{"formula": "lithium nickel titanium oxide (Li2Ni2TiO5)", "sg": "C2, No. 5", "xc": "harmonic phonons (r²SCAN+U, with PBEsol+U's Born charges)", "average phonon frequency (r2SCAN+U) [cm⁻¹]": 364, "highest r2SCAN+U phonon frequency [cm⁻¹]": 774, "zero-point vibrational energy (ZPVE) calculated with r2SCAN+U [meV per atom]": 67.7, "harmonic isochoric heat capacity at 298 K from r2SCAN with a Hubbard U correction [J/(mol K)]": 191}